Simulation summary

GGA-PBEsol gives TiMo2 (space group Fmmm) a lowest optical phonon at the zone centre (negative if imaginary) of 156.4 cm⁻¹, a mean linear thermal expansion coefficient at 300 K of 6.115 10⁻⁶/K, a mean Grüneisen parameter at 300 K of 1.525, a heat capacity at constant pressure at 300 K of 72.00 J/(mol K) and an entropy at 298.15 K of 86.73 J/(mol K).
r2SCAN+rVV10 predicts that SrCaAgBi (space group F-43m) has a vibrational entropy (50 K) of 43.6 J/(mol K), a vibrational entropy (100 K) of 94.8 J/(mol K), a vibrational entropy (200 K) of 158.4 J/(mol K), a vibrational entropy (298 K) of 197.2 J/(mol K), a vibrational entropy (600 K) of 266.0 J/(mol K) and a vibrational entropy (1000 K) of 316.8 J/(mol K).
r²SCAN gives Sm3Os2O10 (space group P-1) an energy above hull of 3 meV/atom, a states at Fermi level of 0.21 per eV per atom, an unenhanced Sommerfeld coefficient of 7.3 mJ/(mol K²), a density of 8.87 g/cm³, a net moment without 4f moments of 0.00 μB per formula unit and a formation energy with spin-orbit coupling of -2.491 eV/atom.
PBEsol+DMFT predicts that Hf2Re3Fe (space group R-3m) has an electronic heat capacity coefficient γ of 35.010 mJ/(mol K²).
r2SCAN, harmonic, at constant volume predicts that AlGe (space group P-1) has a harmonic heat capacity at 298 K by r2SCAN of 45.2 J/(mol K).
r2SCAN+rVV10 predicts that RbAgTe (space group P63/mmc) has an isochoric heat capacity (50 K) of 47.7 J/(mol K), an isochoric heat capacity (100 K) of 65.4 J/(mol K), an isochoric heat capacity (200 K) of 72.3 J/(mol K), an isochoric heat capacity (298 K) of 73.5 J/(mol K), an isochoric heat capacity (600 K) of 74.4 J/(mol K) and an isochoric heat capacity (1000 K) of 74.7 J/(mol K).
r²SCAN gives AgZn5Al4 (space group C2/m) an energy above hull of 46 meV/atom, a cohesive energy of 2.43 eV/atom, a states at Fermi level of 0.29 per eV per atom, an unenhanced Sommerfeld coefficient of 6.7 mJ/(mol K²) and a density of 5.85 g/cm³.
r²SCAN predicts that Li3TaO4 (space group P2/c) has an isochoric heat capacity (50 K) of 13.6 J/(mol K), an isochoric heat capacity (100 K) of 49.6 J/(mol K), an isochoric heat capacity (200 K) of 115.2 J/(mol K), an isochoric heat capacity (298 K) of 149.6 J/(mol K), an isochoric heat capacity (600 K) of 184.0 J/(mol K) and an isochoric heat capacity (1000 K) of 193.6 J/(mol K).
r²SCAN gives ScTiCoIr (space group F-43m) an energy above hull of 32 meV/atom, a cohesive energy of 5.87 eV/atom, a states at Fermi level of 0.35 per eV per atom, an unenhanced Sommerfeld coefficient of 3.28 mJ/(mol K²), a density of 9.40 g/cm³ and a formation energy with spin-orbit coupling of -0.731 eV/atom.
harmonic phonons (r2SCAN, with PBEsol+U's Born charges) gives Ca2VO3 (space group P-3m1) a most imaginary phonon (negative, or 0 if there is none) by r2SCAN of 0 cm⁻¹, a top of the phonon spectrum by r2SCAN of 577 cm⁻¹, a mean phonon frequency by r2SCAN of 318 cm⁻¹, a ratio of the lowest phonon gap's upper edge to its lower (1 if there is no gap) by r2SCAN of 1, a zero-point energy by r2SCAN of 59.2 meV per atom and a vibrational entropy at 298 K by r2SCAN of 110.4 J/(mol K).
r²SCAN gives Ti3MnNi2Ga3 (space group P-62m) an energy above hull of 145 meV/atom, a cohesive energy of 4.27 eV/atom, a states at Fermi level of 0.62 per eV per atom, an unenhanced Sommerfeld coefficient of 13.05 mJ/(mol K²) and a density of 7.05 g/cm³.
r²SCAN predicts that Y2NiIr4Ge3 (space group P-4m2) has an energy above hull of 44 meV/atom, a cohesive energy of 6.06 eV/atom, a states at Fermi level of 0.49 per eV per atom, an unenhanced Sommerfeld coefficient of 11.5 mJ/(mol K²), a density of 11.74 g/cm³ and a formation energy with spin-orbit coupling of -0.747 eV/atom.
r²SCAN predicts that Pd3Sn2S2 (space group I213) has an energy above hull of 86 meV/atom, a cohesive energy of 3.97 eV/atom, a states at Fermi level of 0.35 per eV per atom, an unenhanced Sommerfeld coefficient of 5.74 mJ/(mol K²), a density of 7.41 g/cm³ and a formation energy with spin-orbit coupling of -0.433 eV/atom.
r²SCAN gives LiCa2Pd3 (space group R-3m) an energy above hull of 0.0 meV/atom, a cohesive energy of 3.65 eV/atom, a states at Fermi level of 0.38 per eV per atom, an unenhanced Sommerfeld coefficient of 5.34 mJ/(mol K²) and a density of 6.04 g/cm³.
r2SCAN+rVV10, harmonic, at constant volume gives SrPd2Zn3 (space group P6/mmm) a harmonic heat capacity at 298 K by r2SCAN of 144.6 J/(mol K).
r²SCAN gives Zr2V4Co3N3 (space group C2/c) an energy above hull of 98 meV/atom, a cohesive energy of 5.76 eV/atom, a states at Fermi level of 0.60 per eV per atom, an unenhanced Sommerfeld coefficient of 16.9 mJ/(mol K²) and a density of 7.16 g/cm³.